compound; symmetry; case; method; lattice thermal conductivity (a) [W/(m K)]; lattice thermal conductivity (b) [W/(m K)]; lattice thermal conductivity (c) [W/(m K)]
Bi₃O₄Cl; C2/c; at 300 K; r²SCAN; 0.64; 0.99; 1.5